DFT results

Task: estimate the r2SCAN+rVV10 result for the lanthanum mercury sulfide La2HgS4 (space group C2/m, monoclinic).
Answer: volume 28.3 Å³ per atom

Task: estimate the r2SCAN+U result for the magnesium manganese gallium oxide MgMn2GaO6 (space group P1, triclinic) (at 600 K).
Answer: frequency below which heat is carried (50%) 88 cm-1 and frequency below which heat is carried (90%) 244 cm-1

Task: estimate the hybrid DFT (HSE06) result for SrCaV(PO4)2 (space group P-1).
Answer: sizes of the largest moments within atomic spheres (V) 2.23 μB

Task: estimate the DFT (r2SCAN) result for the titanium niobium vanadium nitride TiNbV2N4 (space group P4/mmm, tetragonal) (-2% biaxial strain in the (110) plane).
Answer: volume 9.2 Å³ per atom

Q: What does DFT (r2SCAN) give for intermetallic Y6MgFe2 (space group Immm, orthorhombic)?
A: The plasma frequency is 1.66 eV, the rms Fermi velocity is 1.67 ×10⁵ m/s, the resistivity times mean free path is 32.7 ×10⁻¹⁶ Ω m², the lowest plasma frequency is 1.38 eV, the highest plasma frequency is 2.04 eV and the resistivity times mean free path along best axis is 23.4 ×10⁻¹⁶ Ω m².

Q: What does r2SCAN+rVV10 give for the potassium mercury palladium chloride KHgPdCl6 (space group C2, monoclinic)?
A: The electron density of states mass is 9.9 m_e, the effective density of conduction states at 300 K is 7.8e+20 per cm³, the distance to the next conduction band of its spin is 0.02 eV, the hole mass is 42 m_e, the hole density of states mass is 14 m_e and the effective density of valence states at 300 K is 1.4e+21 per cm³.

Q: What does DFT (r2SCAN) give for Cr4Fe (space group C2/m)?
A: The elastic constant (C11) is 286 GPa, the elastic constant (C12) is 53.9 GPa, the elastic constant (C13) is 53.5 GPa, the elastic constant (C22) is 292 GPa, the elastic constant (C23) is 51.8 GPa and the elastic constant (C33) is 269 GPa.

Q: What does DFT (r2SCAN) give for calcium gallium sulfide (space group Cccm, orthorhombic)?
A: The formation energy is -1.30 eV per atom.